[HSE06+SOC] cubic K2O3Sn2: undoped conductivity over relaxation time (900 K) = 8.8e-05 ×10¹⁸ per Ω m s
[r²SCAN+SOC] CsMo3S3 (space group P63/m) (remark: The undoped crystal's own electrons and holes change the coefficient by 10 μV/K or more up to 10²⁰ per cm³ at 300 K, up to 10²⁰ at 600 K and up to 10²⁰ at 900 K, and the second set's often at heavier doping and lower temperature too. Those values, of which some even have their sign reversed, hang on the gap, and on giving electrons and holes the same relaxation time. r2SCAN usually makes a gap too narrow. HSE06 gives these bands a gap of 0.02 eV): undoped conductivity over relaxation time (300 K) = 58 ×10¹⁸ per Ω m s, undoped conductivity over relaxation time (600 K) = 68 ×10¹⁸ per Ω m s, undoped conductivity over relaxation time (900 K) = 70 ×10¹⁸ per Ω m s